Computed values

Ca2AgFeO3Se (P4/nmm, tetragonal)
functional: r²SCAN
V/N: 15.1 Å³ per atom

C16H26B2N2O8 (P1)
functional: r²SCAN + SOC
spin-splitting energy ΔE (VB): 0.00 meV
spin-orbit-induced spin splitting in the conduction band: 0.00 meV